Calculated properties

Calculations on N on O's site in Ba2MgSi2O7 (C2/c) (site 4e at 0 0.33 0.25) with r²SCAN with HSE06 band edges yield a 0–0 transition energy for electron capture starting from charge state 0 of 3.87 eV, a structural relaxation energy after a defect of charge 0 captures an electron of 1.32 eV, a mean phonon energy ħω for electron capture at q = 0 of 74 meV, a HR factor S, lower limit (e⁻ capture, charge state 0) of 18.0 and a vertical emission energy for radiative electron capture by the 0 state of 2.55 eV. With r2SCAN, we obtain for Ti3MoNi (Cmcm, No. 63) a ρλ product along the least favorable axis of 28.5 ×10⁻¹⁶ Ω m². Calculations on C2/m CuAl(11-2) on Fddd InOF(101) with r²SCAN+rVV10 yield a shortest nearest-neighbor distance across the interface of 1.76 Å and an interfacial dipole of -0.80 eV. With r2SCAN, we obtain for Hf3Ni2Ir (Cmmm) a total DOS at the Fermi energy calculated with SOC of 0.62 per eV per atom and a SOC-corrected cohesive energy of 6.22 eV atom⁻¹. With HSE06, we obtain for Ba4SrTe5 (R-3m) (+3.6% uniaxial strain along [0001]) a lowest zone-center optical phonon frequency (negative if imaginary) of 32.87 cm^-1. With r2SCAN, we obtain for Ni2Cu3 (P-3m1, No. 164) a volumetric mass density of 8.247 g/cm^3, a mean nearest-neighbor separation of 2.347 Å, a lattice parameter along the a axis of 3.882 Å, a cell length c of 4.751 Å and a mean first-shell distance ⟨R⟩ for the Cu site of 2.533 Å. With r2SCAN, we obtain for TiPd4In3 (P4/mmm, No. 123) a λ at the reflectance dip of 410 nm and a reflectance at the local minimum of the reflection spectrum of 47 %. With r²SCAN+rVV10, we obtain for Hg2PaCl5 (I4/mmm, No. 139) a free-carrier plasma energy without interband screening of 2.41 eV, a minimum unscreened ħω_p over polarizations of 0.13 eV, a lowest plasmon frequency of 2.71 eV, a width of the transparency window above the plasmon of 1.00 eV and a total solar absorptance of an opaque surface of 65 %. With r2SCAN, we obtain for the La 3d core level of fergusonite LaNbO4 (reference: fcc lanthanum, in space group 225) an initial-state term of the binding energy shift ΔE_B of -3.59 eV. Calculations on MnIn12 (Im-3, No. 204) (at a pressure of 3 GPa) with r2SCAN yield an atomic volume of 23.6 Å³/atom. Calculations on Ti vacancy in Mg2Ti3O8 (P63mc) (in the growth that favours it most) with r²SCAN with HSE06 band edges yield an energy of formation for net charge +2 with the electron chemical potential at the VBM of 3.38 eV, an energy of formation for net charge 0 with the electron chemical potential at the VBM of 5.28 eV, an energy of formation for net charge -1 with the electron chemical potential at the VBM of 7.10 eV, an energy of formation for net charge -3 with the electron chemical potential at the VBM of 11.31 eV and an energy of formation for net charge -4 with the electron chemical potential at the VBM of 13.44 eV. Calculations on MgNi4CoO8 (P-1, No. 2) with HSE06 yield a theoretical band-gap energy of 2.13 eV. With r2SCAN, we obtain for Li2Ca6Tl (Fmmm) a bulk modulus B_0 of 21 GPa. Calculations on v_Ba in Ba2InO3F (P4/nmm, No. 129) (direct coordinates 0.25 0.25 0.38, Wyckoff symbol 2c) with r²SCAN with HSE06 band edges (remark: further charges may be stable) yield a full width at half maximum of the emission band at 300 K for electron capture at charge -1 of 0.60 eV. Calculations on TiMnRuSb (F-43m, No. 216) with r2SCAN yield a DOS effective mass m_d* of the conduction band of 1.3 m₀, a N_C (300 K) of 3.5e+19 cm⁻³, an E_CB2 − E_CB1 of 0.30 eV, a m_h of 0.45 m₀, a m*_DOS,h of 0.91 m₀ and an effective density of states for holes at T = 300 K of 2.2e+19 cm⁻³. With r2SCAN, we obtain for LaY2Cu4Ga2 (C2/m, No. 12) a volume-normalised absorption cross-section of a small spherical particle in water over 400–700 nm of 27 μm²/μm³ and a volume-normalised absorption cross-section of a small spherical particle in water over 700–1350 nm of 4.5 μm²/μm³. Calculations on Ta3Ru5 (Cmmm, No. 65) with r2SCAN yield a volume-normalised absorption cross-section of a small spherical particle in water over 400–700 nm of 6.9 μm²/μm³ and a volume-normalised absorption cross-section of a small spherical particle in water over 700–1350 nm of 3.9 μm²/μm³. Calculations on VWMoSe6 (P3m1, No. 156) (same cell size and shape as NbWMoSe6) with HSE06 yield a magnetic moment per atom of 0.11 μB per atom. Calculations on Ca2VO3 (P-3m1, No. 164) with HSE12s (remark: not the ground state) yield a theoretical band-gap energy of 2.70 eV. Calculations on the H_i–P_Si center in sinoite (Si2N2O) with r2SCAN (remark: some electrons of P_Si–H_i(-4) may be the host's own; P_Si–H_i(-4) may not be converged; the host may rearrange around P_Si–H_i(-4)) yield a transition level (2−/4−) above E_v of 5.57 eV. Calculations on C14H16F2O2 (P-1, No. 2) with r²SCAN+rVV10 yield an E_hull of 203 meV per atom, a cohesive energy E_c of 4.79 eV atom⁻¹ and a volumetric mass density of 1.44 g/cm^3. With PBEsol, we obtain for TaNb3Mo (P-1, No. 2) a density of electronic states g(E) within roughly 0.2 eV on either side of the Fermi level of 1.127 states/eV per atom, a VRH shear modulus G of 47.93 GPa, a modulus of elasticity (Hill average) of 133.3 GPa, a Hill-averaged Poisson ratio of 0.390, a polycrystalline P-wave velocity of 4.963 km/s and a polycrystalline transverse sound velocity of 2.105 km/s. With r2SCAN, we obtain for CaRh6Sn3Si (P-6m2, No. 187) (remark: metallic, and in good metals electrons carry most of the heat) a K/μ of 2.37, a longitudinal elastic wave velocity (v_l) of 5.25 km/s, a shear sound velocity of 2.73 km/s, a mean sound speed of 3.05 km/s, a θ_D of 352 K and a minimum lattice thermal conductivity κ_min of 0.90 W/mK. Calculations on Zr2NbPt (Ama2, No. 40) with r2SCAN yield a Zr 4d PDOS at E_F (states/eV/Zr atom) of 0.70, a Nb 4d PDOS at E_F (states/eV/Nb atom) of 0.91 and a Pt 5d PDOS at E_F (states/eV/Pt atom) of 0.27. With r2SCAN, we obtain for Cs3B6H12S4Br (P63mc) an energy separation between the two highest valence bands of 0.00 eV. Calculations on a CsErSiS4(010) slab (P212121, No. 19) (terminated by half a layer of S, with S beneath, from the bulk band edges) with HSE06 (remark: 4f levels left out) yield an E_vac − E_VBM of 6.59 eV. Calculations on Au2ZrAl (P4/mmm) (on the lattice of Au2AgAl) with r2SCAN yield a mean nearest-neighbor separation of 2.732 Å and an average of the 14 shortest interatomic distances from the Zr site of 3.062 Å. With r2SCAN, we obtain for Ba2PdPtCu6 (R-3m, No. 166) a Ba 5d PDOS at E_F (states/eV/Ba atom) of 0.075, a Pd 4d PDOS at E_F (states/eV/Pd atom) of 0.040, a Pt 5d PDOS at E_F (states/eV/Pt atom) of 0.050 and a Cu 3d PDOS at E_F (states/eV/Cu atom) of 0.023. Calculations on Fd-3m LaMg2(100) covered by Pnma Ni2Ge(001) with r²SCAN+rVV10 yield a work of separation of 3.05 J/m2, a shortest nearest-neighbor distance across the interface of 2.43 Å and a contact potential difference V_CPD of 1.64 eV. Calculations on LiMgAlP2 (I-4, No. 82) with r2SCAN yield an electronic dielectric constant of 6.81, a min. optical phonon freq. (Γ point) of 147 cm^-1, a highest Γ-point phonon frequency including LO–TO splitting of 475 cm^-1 and an average frequency ω_avg of the polar lattice vibrations of 347 cm^-1. Calculations on C3N3Cl3 (C2/c) with r²SCAN+rVV10 yield a nearest-neighbour C–N distance of 1.33 Å and a nearest-neighbour C–Cl distance of 1.71 Å. Calculations on Mn4Co4Ni (P-3m1, No. 164) with r2SCAN yield a ΔH_f of 0.02 eV atom⁻¹.